{"formula": "Cu2MnS3", "sg": "Fdd2", "xc": "DFT (r2SCAN)", "energy of formation [eV/atom]": -0.56}